compound; space group; method; bulk modulus [GPa]
Ag2Cl13; P-1; r²SCAN+rVV10; 13
La2HfPt3Ge4; P-4m2; r2SCAN meta-GGA; 123
PZT 75/25 (Pb4Zr3TiO12); P1; r2SCAN meta-GGA; 86
Tl5Mg7; C2/m; r²SCAN+rVV10; 41